DFT results

Calculations on Li2ZnGeO4 [I-42m] with DFT-PBEsol yield a unit cell volume (16 atoms) of 171.4 Å³. Calculations on trigonal Co2 Ni1 Ru3 [No. 156] with MACE-MPA-0 (machine-learned potential) yield a cell volume of 75.93 Å³ and a number of atoms in the cell of 6. With r²SCAN+U+rVV10, we obtain for VF4 [I41md] a unit-cell volume (20 atoms) of 239.6 Å³. Calculations on Zr4Os2In5 [Pbam] with DFT-r2SCAN yield a cell volume of 463.8 Å³, a number of atoms in the cell of 22 and a volume per atom of 21.08 Å³. Calculations on orthorhombic O3 Sn2 Zn1 [No. 35] with r²SCAN+D3(BJ) yield a unit cell volume of 406.7 Å³ and a number of formula units Z of 4. With DFT-r2SCAN, we obtain for triclinic Ga2 O8 Si3 [No. 2] a unit cell volume of 371.8 Å³ and a number of formula units Z of 2. Calculations on trigonal Cu1 In3 Ni1 [No. 156] with DFT (LDA) yield a conventional cell volume (Z = 1) of 86.03 Å³. With DFT-r2SCAN, we obtain for RhPd3ZnIn3 [R-3m] a conventional cell volume (hexagonal axes, 24 atoms) of 393.6 Å³. With r²SCAN+U, we obtain for monoclinic Am3 Cr4 Lu1 O12 [No. 6] a unit cell volume (Z = 1) of 225.6 Å³. Calculations on Cs2CeI6 [P-3m1] with DFT-r2SCAN yield a unit cell volume (9 atoms) of 431.5 Å³. Calculations on LaMnSb2 [P4/nmm] with DFT (LDA) yield a unit cell volume of 190.8 Å³ and a number of atoms in the cell of 8. With DFT (LDA), we obtain for trigonal Au2 Mg1 Si2 Sr1 [No. 164] a unit-cell volume of 116.1 Å³, a number of atoms in the cell of 6 and a volume per atom of 19.35 Å³. With MACE-MPA-0 (machine-learned potential), we obtain for rhombohedral Al1 Ga1 P1 Sb1 [No. 160] a cell volume V (hexagonal axes) of 302.4 Å³, a number of formula units Z of 3 and a volume per atom of 25.20 Å³. With DFT-r2SCAN, we obtain for cubic Bi1 O3 Ta1 [No. 227] a volume of the unit cell of 1198 Å³, a number of atoms in the cell of 80 and a volume per atom of 14.97 Å³. With PET-OMat-S (machine-learned potential), we obtain for rhombohedral Hg1 Se2 Te2 Zn3 [No. 160] a cell volume V (hexagonal axes, 24 atoms) of 679.6 Å³. With PET-MAD-S 1.6 (machine-learned potential), we obtain for In2GaAsSb2 [Imm2] a conventional cell volume (Z = 2) of 297.7 Å³.